1. Li2MgTiSe4 (P2/m): r2SCAN lowest zone-centre optic mode frequency (negative when imaginary) -144.3 cm-1
2. Ca4NiO6 (R-3c), Ca vacancy, site 6a at 0 0 0.25: r2SCAN with HSE06 band edges (remark: further charges may be stable) (0/-) acceptor level above the valence band 0.95 eV, (0/-) acceptor level below the conduction band 2.09 eV, (-/2-) double acceptor level above the valence band 1.35 eV, (-/2-) double acceptor level below the conduction band 1.69 eV
3. BaCa$_{3}$S$_{4}$ (Cmmm), Imma ordering: r2SCAN atomic volume 26 Å³ per atom
4. Mg$_{2}$CdZnS$_{4}$ (P3m1), (0001)-plane biaxial strain: +2.4%: PBEsol calculated E$_{g}$ 1.9 eV
5. Sc$_{2}$V$_{3}$Si$_{4}$ (P2$_{1}$/c): r2SCAN magnetic moment 0.0 Bohr magnetons per atom
6. amorphous Si$_{0.78}$La$_{0.22}$O$_{1.89}$: r2SCAN+rVV10 (remark: a learned potential made the glass) Cahill-Pohl minimum thermal conductivity at 300 K 0.90 W m-1 K-1, Cahill–Pohl κ$_{min}$(T → ∞) 1.0 W m-1 K-1, longitudinal speed of sound 5.02 km/s, shear wave speed 2.83 km/s
7. Ti$_{4}$IrCu$_{3}$ (P4mm): r2SCAN lowest zone-centre optic mode frequency (negative when imaginary) 55.39 cm-1
8. In$_{2}$Ga$_{3}$As$_{3}$S$_{3}$ (Pmm2), mobile electrons: HSE06 with spin–orbit coupling maximum PF/τ at 300 K with a Seebeck coefficient of at least 100 μV/K in magnitude 1.5 ×10¹⁰ W/(m K² s), maximum PF/τ at 600 K with a Seebeck coefficient of at least 100 μV/K in magnitude 4.1 ×10¹⁰ W/(m K² s), maximum PF/τ at 900 K with a Seebeck coefficient of at least 100 μV/K in magnitude 12 ×10¹⁰ W/(m K² s)
9. Cd$_{4}$Zn$_{2}$Se$_{2}$Te$_{3}$S (P1), (100)-plane biaxial strain: +1%: r2SCAN (remark: without LO-TO splitting) highest optical phonon frequency at Γ 272 cm-1
10. SrThAsP (I4$_{1}$md), temperature: 300, grain: 50: Boltzmann equation in PET-MAD, on a structure that the potential relaxed and DFT didn't average lattice thermal conductivity at 300 K from the Boltzmann transport equation with a machine-learned potential 6.21 W m-1 K-1, largest eigenvalue of the κ$_{l}$ tensor at 300 K (MLIP + BTE) 7.25 W m-1 K-1, lattice contribution to the thermal conductivity at 300 K, minimized over direction (Boltzmann equation, ML interatomic potential) 4.12 W m-1 K-1, κ$_{L}$ anisotropy (max/min) at 300 K from the phonon BTE with an ML potential 1.76, average isotopically pure lattice thermal conductivity at 300 K (BTE, machine-learning potential) 6.24 W m-1 K-1, average phonon broadening relative to mode frequency at 300 K from the BTE with a machine-learning force field 1.43 %
11. YPd$_{3}$Au$_{4}$ (Immm): r2SCAN (remark: metallic, and in good metals electrons carry most of the heat) bulk-to-shear modulus ratio 3.91, longitudinal sound velocity 3.68 km/s, transverse sound velocity 1.61 km/s, Debye velocity 1.82 km/s, θ$_{Debye}$ 209 K, minimum lattice thermal conductivity 0.57 W m-1 K-1
12. Zn(N3)2 (C2), holes: HSE06 with spin–orbit coupling Seebeck coefficient (1e+18 cm⁻³ doping, 300 K) 587 uV/K, Seebeck coefficient (1e+19 cm⁻³ doping, 300 K) 390 uV/K, Seebeck coefficient (1e+20 cm⁻³ doping, 300 K) 204 uV/K, Seebeck coefficient (1e+21 cm⁻³ doping, 300 K) 82 uV/K
13. Rh$_{4}$(CO$_{2}$)(CO$_{3}$)$_{4}$ (P4/nmm), treated as non-magnetic: r2SCAN+rVV10 crystal density 3.92 g/cc, cohesive energy per atom 5.51 eV/atom
14. BaMgCdSb$_{2}$ (Pnma), temperature: 600, bands: hse06, carriers: electrons, doping: 19: AMSET without the carriers' screening of phonons (r2SCAN's bands fitted to HSE06's, with spin-orbit coupling) AMSET electron drift mobility at T = 600 K 40 cm² V⁻¹ s⁻¹, AMSET-calculated n-type mobility at 600 K along the axis with the second-highest mobility 18 cm² V⁻¹ s⁻¹, relative contribution of polar optical phonons to electron scattering in the pure crystal at 600 K 97 %, electron POP scattering rate at 600 K (undoped crystal) 126.8 per ps, AMSET-calculated mobility at 600 K for an electron concentration of 10¹⁹ cm⁻³ 38 cm² V⁻¹ s⁻¹, electron conductivity σ$_{n}$ at 600 K (10¹⁹ electrons/cm³, AMSET) 60 S/cm
15. Hf$_{2}$CuGe$_{2}$ (C2/m): SG4 DOS within ~0.2 eV of E$_{F}$ 0.413 states/eV per atom
16. C$_{12}$H$_{8}$Cl$_{2}$CoN$_{4}$S$_{2}$ (P$\bar{1}$): r2SCAN+rVV10 density of states effective mass for electrons 6.2 m₀, N$_{c}$ at 300 K 3.9e+20 cm^-3, CB1–CB2 separation within the CBM spin channel 0.52 eV, energy separation to the opposite-spin conduction band minimum 0.83 eV, effective hole mass 3.7 m₀, valence-band density-of-states effective mass 5.4 m₀
17. TmMnO3 (P63cm): r2SCAN+U (remark: 4f levels left out) calculated nonpolar reference bandgap 1.20 eV
18. Hf$_{2}$CrB$_{6}$ (P6/mmm): r2SCAN ε$_{2}$^inter(0.5 eV) 55, ε$_{2}$^inter(0.75 eV) 49, ε$_{2}$^inter(1 eV) 34, ε$_{2}$^inter(1.25 eV) 26, ε$_{2}$^inter(1.5 eV) 19, ε$_{2}$^inter(2 eV) 15
19. ZrFeCoGe$_{2}$ (I$\bar{4}$m2): r2SCAN elastic constant C$_{11}$ 220 GPa, elastic constant C$_{12}$ 111 GPa, elastic constant C$_{13}$ 107 GPa, elastic constant C$_{33}$ 230 GPa, elastic constant C$_{44}$ 43.0 GPa, elastic constant C$_{66}$ 84.4 GPa
20. Y3TaO7 (C2221), Ta on Y's site, site 8c at 0.23 0.27 0.26, in the growth that favours it most: r2SCAN with HSE06 band edges (remark: further charges may be stable) formation energy E$_{f}$ of the defect with charge +2 for a Fermi level at the top of the valence band -6.37 eV, formation energy E$_{f}$ of the defect with charge +1 for a Fermi level at the top of the valence band -2.34 eV, formation energy E$_{f}$ of the defect with charge 0 for a Fermi level at the top of the valence band 1.37 eV, formation energy E$_{f}$ of the defect with charge -1 for a Fermi level at the top of the valence band 5.80 eV, formation energy E$_{f}$ of the defect with charge -2 for a Fermi level at the top of the valence band 10.14 eV, formation energy E$_{f}$ of the defect with charge -3 for a Fermi level at the top of the valence band 14.42 eV
21. Zr$_{3}$Co$_{8}$Cu (R3m): r2SCAN electric field gradient V$_{zz}$ at Cu 0.38 ×10²¹ V/m², quadrupole asymmetry parameter for copper 0.00, Cu NQCC (absolute value) 2.03 MHz, highest Cu NQR frequency 1.01 MHz
22. KBi$_{2}$CuS$_{4}$ (Cmc2$_{1}$): r2SCAN single-axis rms displacement u$_{rms}$ (K, 0 K) 0.067 Å, single-axis rms displacement u$_{rms}$ (Bi, 0 K) 0.038 Å, single-axis rms displacement u$_{rms}$ (Cu, 0 K) 0.059 Å, single-axis rms displacement u$_{rms}$ (S, 0 K) 0.058 Å
23. monoclinic lutetium(III) oxide, temp. 300 K: r2SCAN κ$_{L}$ 5.0 W m-1 K-1, phonon thermal conductivity of the isotopically pure crystal 5.0 W m-1 K-1, κ$_{lat}$ (grain size 100 nm) 3.4 W m-1 K-1, thermal diffusivity of the lattice 1.9 mm²/s, volumetric heat capacity at constant volume 2.62 MJ/(m³ K), heat-capacity-weighted anharmonic phonon linewidth as a percentage of frequency 3.1 [lab value: Lu2O3 (bixbyite): thermal conductivity = 12.2 W/(m K) (undoped)]
24. Ba$_{3}$Fe$_{2}$PtO$_{9}$ (P6$_{3}$mc): r2SCAN+U calculated E$_{g}$ 0.2 eV